Computed values

trigonal AcCuTeO6 (space group P312, #149) was studied in MACE-MPA-0 (machine-learned potential), where its unit cell volume (Z = 1) equals 128.4 Å³.

tetragonal CdSnO2 (space group P4mm, #99) was studied in PBE, where its unit cell volume equals 74.94 Å³ and its number of atoms in the cell equals 4.

CaPtO3 (space group Cmcm) was studied in r2SCAN+rVV10, where its unit cell volume (Z = 4) equals 226.0 Å³.

hexagonal Ba3La2Ce3O12 (space group P-62m, #189) was studied in r²SCAN, where its unit cell volume (Z = 1) equals 346.4 Å³.

Within PET-MAD-S 1.6 (machine-learned potential), wurtzite indium phosphide is found to have a unit cell volume (Z = 2) of 102.9 Å³.

Within SG4, monoclinic Ba2SrWS6 (space group C2/m, #12) is found to have a unit cell volume (20 atoms) of 514.1 Å³ and a volume per atom of 25.71 Å³.

Within r2SCAN+rVV10, monoclinic Cu2(CO3)Br2 (space group P2/c, #13) is found to have a unit cell volume (Z = 2) of 248.8 Å³ and a volume per atom of 15.55 Å³.

Within r2SCAN+rVV10+SOC, monoclinic Y2Cu2O5 (space group C2/m, #12) is found to have a unit cell volume of 215.7 Å³ and a number of atoms in the cell of 18.

Within LDA, tetragonal Ga2AsBi (space group P-4m2, #115) is found to have a unit cell volume (Z = 1) of 87.32 Å³.

cubic Pd2AgSb (space group Fm-3m, #225) was studied in r2SCAN+rVV10, where its unit cell volume (16 atoms) equals 271.0 Å³ and its volume per atom equals 16.94 Å³.

tetragonal Li2SiN2 (space group I4/mmm, #139) was studied in PBEsol, where its unit cell volume (10 atoms) equals 136.4 Å³ and its volume per atom equals 13.64 Å³.

Ru3AlSb4 (space group P2/m) was studied in r2SCAN+rVV10, where its unit cell volume (Z = 2) equals 310.7 Å³.

RbLaHf2O6 (space group P4/mmm) was studied in RPBE, where its unit cell volume equals 145.6 Å³, its number of formula units Z equals 1 and its volume per atom equals 14.56 Å³.

Within r²SCAN, orthorhombic Ti3Rh (space group Cmcm, #63) is found to have a unit cell volume (16 atoms) of 249.7 Å³.

hexagonal gallium nitride was studied in SCAN, where its unit cell volume (4 atoms) equals 45.60 Å³.

Within CHGNet 0.3.0 (machine-learned potential), Zn3V2O8 (space group P-1) is found to have a unit cell volume of 171.4 Å³ and a number of formula units Z of 1.